| Crystal | Symmetry | Theory | Result |
|---|---|---|---|
| RaMg2H6 | P4/mmm | r2SCAN | computed bandgap 2.91 eV |
| Fe₄N₁₂OP₆ | I4̄3m | r2SCAN | magnitude of e²qQ/h at the O site 0.066 MHz; highest-frequency O NQR line 0.019 MHz; principal EFG component V_zz at the N site -5.26 ×10²¹ V/m²; nitrogen electric field gradient (EFG) asymmetry parameter 0.91; magnitude of e²qQ/h at the N site 2.60 MHz; highest-frequency N NQR line 2.54 MHz |
| Rb5AuPoO2 | P4/mmm | r2SCAN+rVV10 | energy above hull (E_hull) 0.0 meV per atom; cohesive energy of the solid 2.93 eV atom⁻¹; crystal density 4.74 g/cm3; formation energy per atom including spin-orbit coupling -1.113 eV atom⁻¹ |
| LaSc₃Te₆ | P2₁/m | r2SCAN+SOC | r2SCAN band gap with spin-orbit coupling 0.13 eV |
| CdHg₂STe₂ | Cmc2₁ | r2SCAN+rVV10 | computed bandgap 0.21 eV |
| Cu₂MgSe₃SiTe | Cm | r2SCAN | d_NN(Si–Se) 2.31 Å; d_NN(Cu–Se) 2.42 Å; d_NN(Si–Te) 2.51 Å; d_NN(Mg–Se) 2.59 Å |
| AsCuO₅Zn | Pnnm | HSE06 | computed smallest direct gap 2.17 eV; computed E_g (with SOC) 2.12 eV |
| Hf5BN4 | I4/m | r2SCAN | abs. cross section per particle volume (small sphere in water, 400–700 nm) 34 μm²/μm³; abs. cross section per particle volume (small sphere in water, 700–1350 nm) 4.9 μm²/μm³ |